DFT results

When Ca<sub>2</sub>STe (No. 160) is calculated with revTPSS, the volume of the unit cell (hexagonal axes, 12 atoms) is 448.5 Å³ and the volume per atom is 37.38 Å³.
When NaGaGeSeS3 (P1) is calculated with DFT (PBEsol), the volume of the unit cell (7 atoms) is 172.8 Å³.
We ran MACE-MPA-0 (machine-learned potential) on YMgAl<sub>4</sub> (No. 216) and found that its volume of the unit cell is 469.3 Å³ and its number of atoms in the cell is 24.
We ran DFT (PBEsol) on Cs<sub>2</sub>TiWCl<sub>6</sub> (No. 164) and found that its volume of the unit cell (Z = 1) is 257.9 Å³.
We ran rev-vdW-DF2 on In<sub>4</sub>O<sub>5</sub>(NO<sub>3</sub>)<sub>2</sub> (No. 13) and found that its volume of the unit cell (Z = 2) is 452.9 Å³.
We ran r2SCAN meta-GGA on BeSe (P42/mnm) and found that its volume of the unit cell is 144.0 Å³ and its number of formula units Z is 4.
When ScIn (No. 123) is calculated with r2SCAN meta-GGA, the volume of the unit cell is 44.54 Å³, the number of formula units Z is 1 and the volume per atom is 22.27 Å³.
When LiTiMoO<sub>4</sub> (No. 91) is calculated with r2SCAN+U, the volume of the unit cell (Z = 4) is 316.7 Å³ and the volume per atom is 11.31 Å³.